Computed values

TiTaGe2 (#47) was studied in PBEsol, where its cell volume equals 63.93 Å³ and its number of formula units Z equals 1.
Within MACE-MPA-0 (machine-learned potential), Cu3Al2 (C2/m) is found to have a unit cell volume of 129.7 Å³, a number of formula units Z of 2 and a volume per atom of 12.97 Å³.
Within PBEsol+D3(BJ), Be8Se5O3 (#8) is found to have a cell volume V (32 atoms) of 396.9 Å³.
Within HSE06, Mn2V3O8 (#12) is found to have a conventional cell volume of 284.2 Å³ and a number of atoms in the cell of 26.
Within vdW-DF-C09, CrVO4-type gallium orthophosphate is found to have a volume of the unit cell of 247.5 Å³ and a number of atoms in the cell of 24.
Within vdW-DF-cx, KHfO3 (#12) is found to have a volume of the unit cell (Z = 4) of 282.3 Å³.
Within PBE+U, CoNi6O8 (I4/mmm) is found to have a unit cell volume (Z = 2) of 289.5 Å³ and a volume per atom of 9.650 Å³.
Within r2SCAN, tetragonal yttrium dicarbide (#139) is found to have a volume of the conventional unit cell (6 atoms) of 83.56 Å³.
Within r2SCAN+rVV10, MnC3S (#12) is found to have a conventional cell volume (20 atoms) of 296.0 Å³ and a volume per atom of 14.80 Å³.
LiCo6P4 (P-6m2) was studied in LDA, where its unit cell volume equals 116.8 Å³ and its number of atoms in the cell equals 11.
Within PET-OMat-S (machine-learned potential), Ti7Cr6 (#166) is found to have a cell volume (hexagonal axes) of 565.3 Å³ and a number of formula units Z of 3.
Within HSE06, TiNbMo3 (R3m) is found to have a volume of the unit cell (hexagonal axes) of 238.2 Å³ and a number of atoms in the cell of 15.